Calculated properties

Within r²SCAN+rVV10, from the optical spectrum, Er₃AsSeS in Imm2 is found to have a plasma energy of the free electrons of 5.45 eV.